Calculated properties

formula & symmetry & system & theory & atomic volume [A^3/atom] \\
\hline
HfTiCu & I4mm, tetragonal & uniaxially strained by -3% along [100] & HSE06 & 16.9 \\
LiAlTe2 & I-42d & - & r2SCAN & 30.2 \\
Lu2IrIn & Fm-3m & - & r2SCAN+rVV10 & 20.9 \\
Sc2O & Fd-3m & - & r2SCAN & 15.5 \\